According to r²SCAN, LaRh₂GeSb (P4/nmm) has a unit cell volume of 201.6 Å³, a number of formula units Z of 2 and a volume per atom of 20.16 Å³. According to SOGGA11, MoNb6In (Pm-3) has a unit cell volume (8 atoms) of 145.0 Å³. According to r²SCAN, CsAuBr₂I (I4/mmm) has a unit cell volume of 761.2 Å³ and a number of atoms in the cell of 20. According to MACE-MPA-0+D3(BJ) (machine-learned potential), La₂YCu₃O₆ (C2/m) has a unit cell volume (Z = 2) of 411.6 Å³.